Simulation summary

monoclinic Nb₂Ca₂O₇, conduction electrons
functional: HSE06+SOC
maximum PF/τ at room temperature: 4.6 ×10¹⁰ W/(m K² s)
maximum PF/τ at 600 K: 13 ×10¹⁰ W/(m K² s)
maximum PF/τ at 900 K: 16 ×10¹⁰ W/(m K² s)

tetragonal UAg₂O₄ (space group I4/mmm)
functional: TASK
remark: doubtful
average electron effective mass: 6.37 m0

crystalline TaWN₂/a-Al₂O₃, with 7 interfacial O atoms per nm²
functional: r²SCAN
remark: a learned potential made the glass
work function of the separated electrode: 5.920 eV

CoInAs (space group Pmn21)
functional: r²SCAN
EFG V_zz (Co): 0.94 ×10²¹ V/m²
asymmetry parameter of the electric field gradient at Co: 0.34
magnitude of C_Q(Co): 9.50 MHz
position of the highest-frequency peak in the cobalt NQR spectrum: 2.01 MHz
EFG V_zz (In): -25.7 ×10²¹ V/m²
asymmetry parameter of the electric field gradient at In: 0.99